{"compound": "MoPtNi2", "space_group": "I4/mmm", "method": "PBEsol", "intrinsic resistivity at 300 K [micro-ohm cm]": 16.4}